Simulation summary

r²SCAN gives La<sub>3</sub>Mn<sub>2</sub>N<sub>3</sub>Si<sub>2</sub> [I4/mmm, no. 139] a V<sub>zz</sub>(Mn) of 2.60 ×10²¹ V/m², a Mn quadrupolar asymmetry parameter η<sub>Q</sub> of 0.38, a size of the Mn NMR quadrupolar coupling C<sub>Q</sub> of 20.7 MHz, a highest Mn NQR frequency of 6.05 MHz, a V<sub>zz</sub>(Si) of -1.73 ×10²¹ V/m² and a Si quadrupolar asymmetry parameter η<sub>Q</sub> of 0.51.
r²SCAN gives C<sub>4</sub>Cl<sub>2</sub>Cs<sub>2</sub>N<sub>4</sub>Pt [C2/c, no. 15] a V<sub>zz</sub>(Cs) of 5.13 ×10²¹ V/m², a Cs quadrupolar asymmetry parameter η<sub>Q</sub> of 0.95, a size of the Cs NMR quadrupolar coupling C<sub>Q</sub> of 0.426 MHz, a highest Cs NQR frequency of 0.082 MHz, a V<sub>zz</sub>(Cl) of 31.6 ×10²¹ V/m² and a Cl quadrupolar asymmetry parameter η<sub>Q</sub> of 0.04.
r²SCAN+U predicts that RaSrCo2O6 [Amm2] has a V<sub>zz</sub>(Co) of -12.7 ×10²¹ V/m², a Co quadrupolar asymmetry parameter η<sub>Q</sub> of 0.91, a size of the Co NMR quadrupolar coupling C<sub>Q</sub> of 129 MHz and a highest Co NQR frequency of 25.3 MHz.
r²SCAN+rVV10 gives Br<sub>6</sub>InSnTl [P312, no. 149] a V<sub>zz</sub>(Sn) of 1.60 ×10²¹ V/m², a Sn quadrupolar asymmetry parameter η<sub>Q</sub> of 0.00, a V<sub>zz</sub>(Br) of -21.2 ×10²¹ V/m², a Br quadrupolar asymmetry parameter η<sub>Q</sub> of 0.98, a size of the Br NMR quadrupolar coupling C<sub>Q</sub> of 158 MHz and a highest Br NQR frequency of 90.9 MHz.
r²SCAN predicts that GdPt2Si2 [P4/nmm] has a V<sub>zz</sub>(Gd) of 4.80 ×10²¹ V/m², a Gd quadrupolar asymmetry parameter η<sub>Q</sub> of 0.01, a size of the Gd NMR quadrupolar coupling C<sub>Q</sub> of 147 MHz and a highest Gd NQR frequency of 73.7 MHz.
r²SCAN predicts that CaPr2B10O19 [C2] has a V<sub>zz</sub>(Ca) of -3.16 ×10²¹ V/m², a Ca quadrupolar asymmetry parameter η<sub>Q</sub> of 0.44, a size of the Ca NMR quadrupolar coupling C<sub>Q</sub> of 3.12 MHz and a highest Ca NQR frequency of 0.654 MHz.
r²SCAN+rVV10 gives Br<sub>12</sub>Pb<sub>7</sub>Po [R-3, no. 148] a V<sub>zz</sub>(Po) of 6.08 ×10²¹ V/m² and a Po quadrupolar asymmetry parameter η<sub>Q</sub> of 0.00.
r²SCAN+rVV10 gives La<sub>2</sub>O<sub>2</sub>Sb<sub>3</sub>Sr<sub>4</sub> [I4/mmm, no. 139] a V<sub>zz</sub>(Sr) of 4.92 ×10²¹ V/m², a Sr quadrupolar asymmetry parameter η<sub>Q</sub> of 0.94, a size of the Sr NMR quadrupolar coupling C<sub>Q</sub> of 36.3 MHz, a highest Sr NQR frequency of 5.58 MHz, a V<sub>zz</sub>(La) of -18.0 ×10²¹ V/m² and a La quadrupolar asymmetry parameter η<sub>Q</sub> of 0.00.
r²SCAN predicts that HoPd3S4 [Pm-3n] has a V<sub>zz</sub>(Ho) of 0.00 ×10²¹ V/m², a V<sub>zz</sub>(S) of -10.1 ×10²¹ V/m², a S quadrupolar asymmetry parameter η<sub>Q</sub> of 0.00, a size of the S NMR quadrupolar coupling C<sub>Q</sub> of 16.9 MHz and a highest S NQR frequency of 8.45 MHz.
r²SCAN+U predicts that TlUCl6 [C2/m] has a V<sub>zz</sub>(Tl) of 5.72 ×10²¹ V/m² and a Tl quadrupolar asymmetry parameter η<sub>Q</sub> of 0.58.
r²SCAN+U predicts that huebnerite MnO<sub>4</sub>W has a V<sub>zz</sub>(Mn) of 1.82 ×10²¹ V/m², a Mn quadrupolar asymmetry parameter η<sub>Q</sub> of 0.41, a size of the Mn NMR quadrupolar coupling C<sub>Q</sub> of 14.6 MHz, a highest Mn NQR frequency of 4.23 MHz, a V<sub>zz</sub>(W) of 17.1 ×10²¹ V/m² and a W quadrupolar asymmetry parameter η<sub>Q</sub> of 0.66.
r²SCAN gives CoSn<sub>4</sub> [I4<sub>1</sub>/acd, no. 142] a V<sub>zz</sub>(Co) of 1.33 ×10²¹ V/m², a Co quadrupolar asymmetry parameter η<sub>Q</sub> of 0.56, a size of the Co NMR quadrupolar coupling C<sub>Q</sub> of 13.5 MHz, a highest Co NQR frequency of 2.80 MHz, a V<sub>zz</sub>(Sn) of 13.5 ×10²¹ V/m² and a Sn quadrupolar asymmetry parameter η<sub>Q</sub> of 0.65.